Task: estimate the PBE result for BaCaPb<sub>2</sub>Ti<sub>4</sub>O<sub>12</sub> (Amm2).
Answer: unit-cell volume 551.5 Å³ and number of formula units Z 2

Task: estimate the HSE06 result for Sr<sub>2</sub>Mg<sub>4</sub>BiSb<sub>3</sub> (Amm2).
Answer: unit cell volume (20 atoms) 594.5 Å³

Q: What does r2SCAN give for Gd3Co7Ni2B6 (Cmmm)?
A: The unit-cell volume (Z = 2) is 392.8 Å³.

Task: estimate the PBEsol result for Sc<sub>3</sub>Bi<sub>2</sub>Se (C2/m).
Answer: cell volume V (Z = 2) 287.7 Å³ and volume per atom 23.97 Å³